Computed values

- Zn2CdMg2Te5 (space group C2): HSE06 volume of the unit cell (20 atoms) 641.6 Å³
- Ga4AgCuVZr (space group Pmm2): r2SCAN (remark: doubtful: the cells may be in different spin or electronic states, so their differences needn't come from the stated change) volume of the unit cell (Z = 1) 127.1 Å³, volume per atom 15.89 Å³
- C10H18CaO5 (space group P-1): r2SCAN+rVV10 volume of the unit cell 576.0 Å³, number of atoms in the cell 68
- InCu3 (space group I4/mmm): PBEsol volume of the unit cell 108.8 Å³, number of formula units Z 2
- VCo3Pd2 (space group C2/m): r2SCAN volume of the unit cell 305.8 Å³, number of formula units Z 4
- MoY3O6 (space group R-3): CHGNet 0.3.0 (machine-learned potential) volume of the unit cell (hexagonal axes) 877.9 Å³, number of formula units Z 6
- Rb3KCl4F4 (space group Amm2): vdW-DF-C09 volume of the unit cell 562.0 Å³, number of atoms in the cell 24
- Cu4Cd2SiGeSe4Te4 (space group P1): PBEsol volume of the unit cell 398.4 Å³, number of formula units Z 1